Calculated properties

Within DFT-PBEsol, VSnO₄ [I4₁md, tetragonal] (remark: other calculations of this phase find no net moment) is found to have a magnetic moment per formula unit of 1.00 μB.